Calculated properties

AlAcN2 in P4/nmm was studied in r2SCAN+rVV10, where its total magnetic moment equals 0.00 μB per formula unit.